First-principles data

crystal, space group, system, functional, remark, result, experiment
SrMoSbO₆, P3̄1c, -, r2SCAN+U shifted to the HSE06 gap, -, "calculated absorption onset energy minus bandgap 0.22 eV; E_onset (direct absorption, α = 10/μm) 3.38 eV; direct optical absorption coefficient α at λ = 589 nm 0.67 per μm; photovoltaic efficiency limit of a 0.5 μm film from direct optical transitions 16.7 %", -
Mg₄Co₅Te₃O₁₈, C2/c, -, HSE06 hybrid DFT, -, calculated direct band gap 3.17 eV; calculated fundamental gap including spin–orbit effects 3.17 eV, -
La₄SiSeS₂, P2/m, on the lattice of Y4SiSeS2, r2SCAN meta-GGA, -, "mean NN distance 2.820 Å; ⟨d_NN⟩ (La site, 6-fold coordination) 2.842 Å", -
BaSrZr2O6, P4/mmm, -, r2SCAN meta-GGA, has imaginary modes, most imaginary phonon frequency -134 1/cm; highest lattice vibrational frequency 832 1/cm; highest zone-center longitudinal optical phonon frequency 787 1/cm, -
BaAg₅In₂, Immm, -, r2SCAN meta-GGA, -, CIE L* 90; a* value -1; colour coordinate b* 8; CIELAB chroma C* 8, -
Sc3InN4, I4/mmm, at 3 GPa, AK13, -, calculated min. direct gap 1.388 eV, -
BeP₂ (beryllium diphosphide), C2/c, (111̄) surface plane, "HSE06, as a correction to r2SCAN+rVV10", about 0.5 eV less on a face of like energy, surface HSE06-calculated ionization energy (IE) 5.39 eV; surface hybrid-functional (HSE06) electron affinity at the most stable facet 3.85 eV, -
Li₃AgHg, C2/c, -, r2SCAN meta-GGA, -, ρλ along the worst axis 15.3 ×10⁻¹⁶ Ω m², -
C₆Al₂Cl₁₀N₂Te₄, P1̄, -, PET-MAD-S 1.6+D3(BJ) (machine-learned potential), -, Hill shear modulus 4.22 GPa; VRH Young's modulus 11.21 GPa; Poisson's ratio (Hill) 0.329, -
BaBr₂·H₂O, Pnma, -, r2SCAN meta-GGA, -, shear elastic modulus 10.1 GPa; E-modulus 26.7 GPa; Poisson's ratio 0.33; crystal density 4.10 g/cm^3; hydrostatic bulk modulus 26.1 GPa; universal anisotropy 0.16, density 4.18 g/cm³
Ba4Th3PuN8, R-3m, -, r2SCAN meta-GGA, -, N(E_F) 0.010 per eV per atom, -
Cu₂(OH)₃Cl (dicopper chloride trihydroxide), P2₁/m, -, HSE06 hybrid DFT, -, max. abs. magnetic moment per Cu atom (within atomic spheres) 0.78 μ_B, -
TaI₂Cl₂, Immm, point defect V_{Cl}, r2SCAN+rVV10 with HSE06 band edges, -, zero-phonon energy for hole capture at a centre of charge 0 1.37 eV; lattice relaxation energy for hole capture by the 0 charge state 0.29 eV; avg. phonon energy (h⁺ capture at q = 0) 25 meV; lower bound on the Huang–Rhys factor S for hole capture in charge state 0 11.6; classical nonradiative hole-trapping barrier (defect charge 0 before capture) 0.98 eV; peak emission energy E_em for hole capture at charge 0 (if radiative) 1.07 eV, -
zinc-blende manganese monotelluride, -, +0.75% biaxial strain in the (111) plane, GGA-PBEsol, -, a-axis length 6.258 Å; crystal density 4.947 g/cm^3; mean NN distance 2.707 Å; distance from tellurium to the closest atom in its first coordination shell 2.707 Å; maximum first-shell Te–neighbour separation r_max 2.711 Å; relative change in the (111) interplanar spacing -0.728 %, "unstrained MnTe (hexagonal, P63/mmc): density 6 g/cm³ (298 K); unstrained MnTe (α, zinc blende, F-43m): a = 6.338 Å (298 K)"
Fr₃EuF₆, R3̄m, -, r2SCAN meta-GGA, -, magnetic moment per atom 0.60 Bohr magnetons per atom, -
InGa₂AlO₆, C2/c, holes, r2SCAN + SOC, -, thermopower at 600 K for a doping level of 1e+18 cm⁻³ 763 μV K⁻¹; thermopower at 600 K for a doping level of 1e+19 cm⁻³ 564 μV K⁻¹; thermopower at 600 K for a doping level of 1e+20 cm⁻³ 366 μV K⁻¹; thermopower at 600 K for a doping level of 1e+21 cm⁻³ 168 μV K⁻¹, -
ScInO₃, R3̄, "point defect Sc_{In}, in the growth that favours it most", r2SCAN with HSE06 band edges, -, formation energy ΔE_f with the Fermi level at the center of the bandgap 0.05 eV, -
C10H12N4OS, P-1, -, r2SCAN+rVV10, -, stiffness matrix element C24 12.5 GPa; stiffness matrix element C25 -6.4 GPa; stiffness matrix element C26 -5.3 GPa; stiffness matrix element C34 4.3 GPa; stiffness matrix element C35 -1.9 GPa; stiffness matrix element C36 -5.8 GPa, -
AgBiOS, P4/nmm, holes, r2SCAN + SOC, "The undoped crystal's own electrons and holes change the coefficient by 10 μV/K or more up to 10¹⁸ per cm³ at 600 K and up to 10¹⁹ at 900 K, and the second set's often at heavier doping and lower temperature too. Those values, of which some even have their sign reversed, hang on the gap, and on giving electrons and holes the same relaxation time. r2SCAN usually makes a gap too narrow. HSE06 gives these bands a gap of 1.12 eV", thermopower at 600 K for a doping level of 1e+18 cm⁻³ 665 μV K⁻¹; thermopower at 600 K for a doping level of 1e+19 cm⁻³ 488 μV K⁻¹; thermopower at 600 K for a doping level of 1e+20 cm⁻³ 294 μV K⁻¹; thermopower at 600 K for a doping level of 1e+21 cm⁻³ 126 μV K⁻¹, -
Ag₂TeO₄ (silver(I) tellurate), C2/c, -, r2SCAN meta-GGA, -, effective electron mass at 6° to the a direction 0.31 m_0; electron effective mass along a direction 6° from the reciprocal axis c* 0.37 m_0; electron effective mass along b 0.39 m_0, -
Ca3Mg2Cu2As4, P-3m1, at 600 K, r2SCAN meta-GGA, -, intragrain lattice thermal conductivity along a for a grain size of 100 nm 2.0 W/(m K); κ_L along b in a single 100 nm grain 2.0 W/(m K); lattice contribution to the thermal conductivity along c within one grain of size 100 nm 0.98 W/(m K), -
Na3PdH4, Pmn21, -, r2SCAN meta-GGA, -, real part of the dielectric function at 633 nm -0.87; absorptive part ε_2 of the complex permittivity for 633 nm light 4.5, -
Ge₃S₂Se₄, P3̄m1, -, rVV10, -, formation energy per atom -0.14 eV atom⁻¹, -
C₄H₄CuO₆, P2₁2₁2, -, r2SCAN+rVV10, -, V_zz at the Cu nucleus -17.7 ×10²¹ V/m²; (V_xx − V_yy)/V_zz at the Cu site 0.17; abs(C_Q) for Cu 94.1 MHz; highest ν_NQR(Cu) 47.3 MHz, -